Calculations on In2AsP (I-42d) with r2SCAN meta-GGA yield a hole Fröhlich polaron binding energy of 9 meV and a Fröhlich polaron binding energy E<sub>p</sub> (electron) of 3 meV.